## CsRb2PbBr5 (Immm)
r2SCAN shifted to the HSE06 gap with spin–orbit coupling results
energy at which direct absorption first reaches 1 per micrometre: 2.84 eV
calculated offset of the absorption onset above the band gap: 0.08 eV
energy at which direct absorption first reaches 10 per micrometre: 2.84 eV
optical absorption coefficient for vertical transitions at a wavelength of 589 nm: 0.00 per μm
ideal solar conversion efficiency of a 0.5 micron thick PV cell without phonon-assisted absorption: 6.1 %

## BaAl2Te4 (P4/nbm), Te on the Al site, site 2d at 0.75 0.25 0.5
DD-RSH-CAM results
charge-state transition level (2+/+) referenced to the VBM: 0.25 eV
charge-state transition level (2+/+) under the CBM: 2.36 eV
charge-state transition level (+/0) referenced to the VBM: 1.25 eV
donor ionization energy (+/0): 1.35 eV
acceptor ionization energy (0/−): 1.66 eV
charge-state transition level (0/−) under the CBM: 0.95 eV

## La15GdO24 (C2)
r2SCAN results
switching energy barrier ΔE (upper limit): 117 meV per atom
polar double-well depth (upper bound): 117 meV per atom
upper bound on the theoretical polarization switching field: 39.5 MV/cm
energy difference ΔE (non-polar reference minus polar structure): 117 meV per atom

## Bi2O2Se (I4/mmm), +3% biaxial strain in the (110) plane
PBEsol+D3 results
strain energy: 16.09 meV per atom
half-trace of the in-plane stress tensor (compression negative): 4.371 GPa

## Bi2SiO5 (Cmc2_1), -1% biaxial strain in the (100) plane
MACE-MPA-0 (machine-learned potential) results
volume: 14.4 Å3/atom

## half-Heusler TiIrAs (F-43m), at 4 GPa
HSE06 results
frequency of the lowest Γ-point optical mode (negative values denote imaginary frequencies): 219.8 cm^-1

## Ti5Cr3N8 (P4mm), C on the N site (site 7 of 8), 6.25% C
PBEsol results
cell length a: 2.944 angstrom
c: 16.60 angstrom
avg. dopant–NN distance (6 neighbors): 2.049 angstrom
volume change per atom: -0.089 %

## MoVPt2Se8 (P2), 2D sheet, 1 layer
rVV10 results
cleaving energy: 0.48 J/m2